Simulation summary

We ran r2SCAN+SOC on cubic AgSn₂ (Fm3̄m, cubic) (-0.8% (111) biaxial strain) and found that its volume is 25.6 Å³/atom.
We ran r²SCAN on SrWMnP2 (I-4m2) and found that its site moments (Sr) is -0.03 μB, its site moments (W) is -0.03 μB and its site moments (Mn) is 3.12 μB.
We ran the study of a defect (r2SCAN+rVV10, along one configuration coordinate) on Cu_{In} in zinc-blende InP and found that its width of the defect's emission band at half its height, at 300 K is 0.15 eV.
When valence-band holes in tetragonal Cd₂SnGeP₄ (I4̄, tetragonal) is calculated with HSE06 + SOC, the Seebeck coefficient at 300 K (doping 1e+18 per cm³) is 443 μV/K, the Seebeck coefficient at 300 K (doping 1e+19 per cm³) is 265 μV/K, the Seebeck coefficient at 300 K (doping 1e+20 per cm³) is 133 μV/K and the Seebeck coefficient at 300 K (doping 1e+21 per cm³) is 49 μV/K.
When orthorhombic BaVSi₂O₇ (Cmcm, orthorhombic) (calculated at 600 K) is calculated with r2SCAN+U, the frequency below which heat is carried (50%) is 68 cm-1 and the frequency below which heat is carried (90%) is 418 cm-1.
We ran r²SCAN on tetragonal Ti₃Fe₄Ge (P4/mmm, tetragonal) and found that its energy of formation is -0.24 eV/atom.
When monoclinic BaMnV₂O₈ (C2/m, monoclinic) is calculated with r2SCAN+U, the other spins edge below the valence band top is 0.00 eV and the other spins edge above the conduction band bottom is 0.37 eV.
We ran r²SCAN on rhombohedral RhIrPt₂ (R3m, rhombohedral) and found that its bulk modulus is 296 GPa.
We ran SevenNet-0 (machine-learned potential) on VNi (I41/amd) and found that its lowest optical phonon at the zone centre (negative if imaginary) is 146.1 cm⁻¹.
We ran HSE06 on Cl_{O} in α-B₆O and found that its transition level above valence band (+1/0) is 2.70 eV and its transition level below conduction band (+1/0) is 0.11 eV.
When YScO3 (Imma) (at 15 GPa) is calculated with r²SCAN, the longest distance from Sc to its first shell of neighbours is 2.082 Å and the change in volume is -7.523 %.
We ran r²SCAN on tetragonal Sr₂Pt₄ZnIn₃ (P4̄m2, tetragonal) and found that its states at the Fermi level is 0.42 per eV per atom.
We ran r²SCAN on orthorhombic MnIr₂ (Immm, orthorhombic) and found that its largest atomic moment is 3.34 μB, its magnetisation is 0.00 T, its size of the spin polarisation at Fermi level is 0.00 % and its lead of parallel spins over the best other order is -174 meV per magnetic atom.
We ran r²SCAN on Y3Ga4Al7 (C2/m) and found that its calculated band gap is 0.00 eV.
When LiNbO2 (P63/mmc) is calculated with r²SCAN, the band edge's slope at 300 K (conduction edge at a fixed lattice) is -0.42 meV/K, the band edge's zero point shift (conduction edge at a fixed lattice) is -193 meV and the band edge's shift at 300 K (conduction edge at a fixed lattice) is -260 meV.
When C10H10Br2Cl4CoN2 (P-1) is calculated with r2SCAN+rVV10, the field gradient Vzz (Co) is -0.89 ×10²¹ V/m², the field gradient's asymmetry (Co) is 0.40, the quadrupole coupling size (Co) is 9.06 MHz and the highest NQR line (Co) is 1.91 MHz.
When hexagonal Co₆CuP₄ (P6̄m2, hexagonal) is calculated with r²SCAN, the energy of formation is -0.41 eV/atom.
When trigonal LiBaSbCl₆ (P312, trigonal) is calculated with r2SCAN+rVV10, the calculated band gap is 3.56 eV.
We ran r²SCAN on V2AlSb3 (P-4m2) and found that its sizes of spin moments (with spin-orbit coupling, V) is 0.50 μB.
We ran r2SCAN+rVV10 on hexagonal InAl₃Te₄ (P6₃mc, hexagonal) and found that its electron density of states mass is 1.4 m_e, its effective density of conduction states at 300 K is 4e+19 per cm³, its distance to the next conduction band is 0.00 eV, its hole mass is 0.40 m_e, its hole density of states mass is 0.74 m_e and its effective density of valence states at 300 K is 1.6e+19 per cm³.
We ran r2SCAN with HSE06 band edges on F on O's site in CaTa2O(P4O13)(P2O7) (C2/m) (site 4i at 0.28 0 0.46, in the growth that favours it most) (remark: further charges may be stable; Its formation energy is below zero at every Fermi level, so either the crystal takes up this defect in bulk, or a competing phase that would limit it isn't listed) and found that its formation energy with Fermi level in mid gap is -1.52 eV.
We ran HSE06 + SOC on valence-band holes in orthorhombic LaTe₂ (Pma2, orthorhombic) and found that its Seebeck coefficient at 600 K (doping 1e+18 per cm³) is 107 μV/K, its Seebeck coefficient at 600 K (doping 1e+19 per cm³) is 112 μV/K, its Seebeck coefficient at 600 K (doping 1e+20 per cm³) is 125 μV/K and its Seebeck coefficient at 600 K (doping 1e+21 per cm³) is 25 μV/K.
We ran PBEsol+DMFT on Mn2FeCoC4 (I-4) (-3.6% uniaxial strain along [001]) and found that its largest lasting moment of a d shell in the paramagnet is 0.648 μB, its largest instantaneous moment of a d shell is 1.942 μB and its mass enhancement of the quasiparticles is 1.812.
We ran r2SCAN+rVV10 on the cubic LuMg(111)/hexagonal V₂AlC(0001) interface and found that its work of separation is 2.89 J/m², its shortest distance across is 2.51 Å and its contact potential is -1.97 eV.
When triclinic Hf₁₅SiO₃₂ (P1, triclinic) is calculated with r²SCAN, the field gradient Vzz (Si) is 2.21 ×10²¹ V/m² and the field gradient's asymmetry (Si) is 0.63.
When rhombohedral Ni₁₅O₁₆ (R3̄m, rhombohedral) is calculated with r2SCAN+U, the energy above hull is 89 meV/atom and the density is 6.40 g/cm³.
We ran r2SCAN+rVV10 on Mo0.25W0.75Te2 on GaSe and found that its binding energy is 14.5 meV/Å², its spacing is 3.78 Å and its interface dipole is -0.0303 eV.
We ran r2SCAN with HSE06 band edges on v_{F} in orthorhombic CsSbF₄ (Pbam, orthorhombic) (Wyckoff position 4g (0.11, 0.72, 0)) and found that its zero phonon line (hole capture at charge 0) is 3.82 eV, its relaxation energy (hole capture at charge 0) is 2.70 eV, its mean phonon energy (hole capture at charge 0) is 25 meV, its lower bound on the Huang Rhys factor (hole capture at charge 0) is 109.3, its classical barrier to nonradiative capture (hole capture at charge 0) is 0.12 eV and its emission peak if radiative (hole capture at charge 0) is 1.12 eV.
When the orthorhombic GaAl₃BAs₅(100) surface (Imm2, orthorhombic) (5.8 Å slab) is calculated with PBEsol, the calculated band gap is 0.00 eV.
When HfZr2Se6 (P-3m1) is calculated with r2SCAN+rVV10, the vibrational free energy (50 K) is 26 meV/atom, the vibrational free energy (100 K) is 22 meV/atom, the vibrational free energy (200 K) is 1 meV/atom, the vibrational free energy (298 K) is -32 meV/atom, the vibrational free energy (600 K) is -176 meV/atom and the vibrational free energy (1000 K) is -426 meV/atom.
We ran r²SCAN on orthorhombic TbNiSi (Pnma, orthorhombic) (remark: 4f moments left out) and found that its net moment is 0.00 μB/atom.
When tetragonal LaYZr₂ (P4mm, tetragonal) is calculated with r²SCAN, the calculated band gap is 0.00 eV.